{"compound": "Ca1 Co1 F4", "space_group": "No. 65", "method": "r²SCAN+U", "net magnetic moment per f.u. [Bohr magnetons]": 0.00}